DFT results

r2SCAN+D3(BJ) run on MoSSe [Cm], sheet, 2 layers finished: cleavage energy Ecl = 0.44 J/m2